DFT results

ordered CoGa0.5Al0.5 [P4/mmm], Al/Ga site exchange, charge: 0; r²SCAN; formation energy of a close antisite pair 0.00 eV
Nb4Ru5Zn [P4/mmm]; r²SCAN; Nb 4d PDOS at E_F (states/eV/Nb atom) 1.03; Ru 4d PDOS at E_F (states/eV/Ru atom) 0.70; Zn 3d PDOS at E_F (states/eV/Zn atom) 0.008
PdAu2InSb2 [P-4m2]; HSE06 (remark: doubtful: it includes the strain energy of another functional's geometry); ΔE_f -0.09 eV/atom
ZrCl [P-3m1]; r2SCAN+rVV10; interband ε_2 at 3 eV 4.8; interband ε_2 at 5 eV 6.5